Formula & Space group & Theory & Highest polar longitudinal frequency [cm-1] \\
\hline
Sr2Mn2O5 & Pbam & r²SCAN+U and HSE06 & 768 \\
ordered Cd0.5Zn0.5Se & Pmn21 & r²SCAN and r²SCAN+rVV10 & 237 \\
Rb3CuO2 & P21/c & r²SCAN & 658 \\
PtS2 & Fd-3m & r²SCAN & 330 \\
Ba4Ir3NbO12 & R-3m & r²SCAN & 723 \\
Rb2ZnH4 & Pnma & r²SCAN & 1559 \\
Sr2(SO3)(SO4) & Cm & r²SCAN & 1182 \\
NaB(OH)4 & P21/c & r²SCAN and r²SCAN+rVV10 & 3784 \\